Simulation summary

## AlB2 (P6/mmm)
DFT (PBEsol) results
unit cell volume (Z = 1): 25.44 Å³